1. orthorhombic Al3Cu2Sr [Cmcm]: r²SCAN bulk modulus 77 GPa
2. Li3Tb2YSe6 [C2/m]: r²SCAN mean Li Bader volume 4.1 Å^3, mean Tb Bader volume 16.6 Å^3, mean Y Bader volume 14.9 Å^3, mean Se Bader volume 36.5 Å^3
3. tetragonal PdSc2Si2 [P4/mbm]: PET-OMAD-S (machine-learned potential) (remark: without LO-TO splitting) highest-frequency Γ mode without LO–TO splitting 407 cm^-1
4. hexagonal Sc2Te [P6_3/mmc]: rMS-RPBEl density of states within about 0.2 eV of the Fermi energy 1.813 states/eV per atom
5. triclinic C9H21P [P-1], hydrogen vacancy (V(H)), site multiplicity 2, Wyckoff letter i, coordinates 0.21, 0.45, 0.49: r2SCAN+rVV10 with HSE06 band edges number of unpaired electrons per defect of charge +1 0.00, number of unpaired electrons per defect of charge 0 1, number of unpaired electrons per defect of charge -1 0.00
6. T-yttrium tantalate [I4_1/a], holmium replacing yttrium (Ho(Y)), defect formation energy minimized over growth conditions: r2SCAN with HSE06 band edges (remark: further charges may be stable) E_f(q = 0, E_F = E_VBM) 0.21 eV
7. monoclinic C5H8NO3PS [P2_1/c], at a pressure of 1.5 GPa: HSE06+D3(BJ) lowest q = 0 optical phonon frequency ν_opt (minus sign if imaginary) 60.79 cm^-1
8. tetragonal As5Ca2Ni6 [I4/mmm]: r²SCAN (remark: metallic, and in good metals electrons carry most of the heat) bulk modulus divided by modulus of rigidity 2.33, longitudinal elastic wave velocity (v_l) 4.99 km s⁻¹, shear sound velocity 2.61 km s⁻¹, average speed of sound 2.91 km s⁻¹, T_Debye 348 K, minimum phonon thermal conductivity 0.91 W/(m K)
9. monoclinic Al4Li2N8NbV [P2_1]: HSE calculated band-gap energy 2.77 eV
10. AlTiNbO6 [P42nm]: HSE calculated smallest valence-to-conduction band separation at the same k-point 3.48 eV, calculated energy gap including spin-orbit interaction 3.48 eV
11. Cu2In2SeS3 [C2], holes: r2SCAN + spin-orbit coupling (remark: The undoped crystal's own electrons and holes change the coefficient by 10 μV/K or more up to 10¹⁹ per cm³ at 600 K and up to 10²⁰ at 900 K, and the second set's often at heavier doping and lower temperature too. Those values, of which some even have their sign reversed, hang on the gap, and on giving electrons and holes the same relaxation time. r2SCAN usually makes a gap too narrow. HSE06 gives these bands a gap of 1.09 eV) Seebeck coefficient at 600 K and a carrier concentration of 1e+18 cm⁻³ -110 μV K⁻¹, Seebeck coefficient at 600 K and a carrier concentration of 1e+19 cm⁻³ 392 μV K⁻¹, Seebeck coefficient at 600 K and a carrier concentration of 1e+20 cm⁻³ 305 μV K⁻¹, Seebeck coefficient at 600 K and a carrier concentration of 1e+21 cm⁻³ 136 μV K⁻¹
12. tetragonal CaGeLa2N [P4/mmm]: r²SCAN R at λ = 450 nm 43 %, R at λ = 550 nm 39 %, R at λ = 633 nm 38 %, R at λ = 650 nm 37 %
13. orthorhombic O8SrTa4 [Pmm2]: r²SCAN E_p,mid/E_p,max of the three principal plasma energies 0.84, solar absorptance α_s (flat surface) 71 %, plasmonic figure of merit −ε′/ε″ at 555 nm 0.00, reflectance at 555 nm 15 %, polarization contrast in reflectance at 555 nm 8 points
14. tetragonal CuZr2 [I4/mcm]: r²SCAN Fermi-level DOS projected onto Zr 4d orbitals (per eV per Zr atom) 1.48, Fermi-level DOS projected onto Cu 3d orbitals (per eV per Cu atom) 0.15
15. tetragonal Au2BaInZn [I-4m2]: r²SCAN optical dielectric constant (real part, 633 nm) -9.6, imaginary relative permittivity (2nk) at 633 nm 18
16. Cu3Al (100) on a triclinic HfZrO4 (101) [baddeleyite (-101)] substrate: r2SCAN+rVV10 minimum interfacial distance 1.82 angstrom, interfacial dipole energy 1.18 eV
17. orthorhombic Al2MgPt2 [Pmmn]: r²SCAN ħω_p 5.78 eV, rms band velocity at the Fermi level 6.98 ×10⁵ m/s, product of resistivity and mean free path 11.3 ×10⁻¹⁶ Ω m², lowest plasma frequency ω_p 5.15 eV, largest principal value of ω_p 6.26 eV, figure of merit ρλ along the optimal transport axis 9.64 ×10⁻¹⁶ Ω m²
18. monoclinic AsAuSc4Se2 [P2/m]: r²SCAN imaginary part of the dielectric constant due to interband transitions at 3 eV 7.4, imaginary part of the dielectric constant due to interband transitions at 5 eV 8.7
19. tetragonal BaBr2CaH4Sr [P4/nmm], (112)-oriented surface: r²SCAN specific surface energy 0.41 J m-2
20. monoclinic MoTaTi [C2/m]: r²SCAN Fermi-level DOS projected onto Ti 3d orbitals (per eV per Ti atom) 1.17, Fermi-level DOS projected onto Ta 5d orbitals (per eV per Ta atom) 0.66, Fermi-level DOS projected onto Mo 4d orbitals (per eV per Mo atom) 0.45
21. NiAs-type cobalt monoantimonide: PBEsol+DMFT largest local d moment surviving at long times in the paramagnet 0.145 μ_B, largest equal-time local magnetic moment of any d shell 1.354 μ_B
22. hexagonal GaN3Ti4 [P6_3/mmc], (10-10)-oriented surface: r²SCAN (remark: on (10−10), next to Ga and Ti) dissociation barrier of adsorbed N2 (r2SCAN) 1.21 eV, activation barrier E_a for dissociative adsorption of N2(g) calculated with the r2SCAN functional 0.39 eV, E_TS(N2 dissociation, r²SCAN) 0.393 eV
23. SnO2–HfO2 glass (74 mol% SnO2, 26 mol% HfO2): r2SCAN+rVV10 (remark: a learned potential made the glass) average Born dynamical charge of hafnium 4.96 e, average Born dynamical charge of oxygen -2.19 e, average Born dynamical charge of tin 4.17 e
24. KVCl4 [I-4]: HSE calculated smallest valence-to-conduction band separation at the same k-point 3.54 eV
25. triclinic Cu4P3Se4 [P-1]: r²SCAN Cu phonon band center 118 cm^-1, P phonon band center 331 cm^-1, Se phonon band center 148 cm^-1
26. tetragonal MgS3Ta6 [I4/mmm]: r2SCAN+rVV10 magnetic moment per atom 0.00 Bohr magnetons per atom
27. monoclinic Eu2NbO6Yb [P2_1/c], 151Eu Mössbauer parameters: r²SCAN europium isomer shift referenced to EuF3 -9.5 mm/s, eQV_zz(Eu) -13.99 mm/s, principal EFG component V_zz at the Eu site -11.1 ×10²¹ V/m², EFG asymmetry parameter η at the Eu site 0.42
28. tetragonal Cd6OS5 [P-4m2]: r2SCAN+rVV10 formation enthalpy -0.83 eV atom⁻¹
29. orthorhombic I3O13TlV2 [Ima2]: r²SCAN effective mass of electrons 4.70 m_e
30. rhombohedral F6NiPd [R-3]: r2SCAN+U n-type DOS effective mass 8.3 m_e, CB effective density of states at room temperature 6e+20 per cm³, energy difference from the first conduction band to the next with the same spin 0.10 eV, E_CBM(opposite spin) − E_CBM 0.07 eV, hole eff. mass 4.8 m_e, density-of-states mass m_d* for holes 8.5 m_e
31. hexagonal antiperovskite Ba3NSb, neutral nitrogen vacancy (V(N)), under nitrogen-rich conditions: r²SCAN formation enthalpy 2.79 eV
32. monoclinic BiGaIn2S6 [P2_1/m], tin replacing indium (Sn(In)), Wyckoff site 2e at 0.45, 0.25, 0.36, growth conditions giving the lowest defect formation energy: r2SCAN+rVV10 with HSE06 band edges E_f(q = +1, E_F = E_VBM) -1.39 eV, E_f(q = -1, E_F = E_VBM) 2.63 eV